| Compound | Space group | Case | Functional | min. optical phonon freq. at Γ (imag. as negative) [1/cm] |
|---|---|---|---|---|
| TiNbVW | F-43m, #216 | under 4.5 GPa pressure | hybrid DFT (HSE06) | 153.9 |